DFT results

YCaSe$_2$ [Fd$\bar{3}$m] by r2SCAN => unit cell volume 1587 Å³, number of formula units Z 16
Mg4HfSiO8 [F-43m] by WC => unit cell volume (Z = 4) 594.5 Å³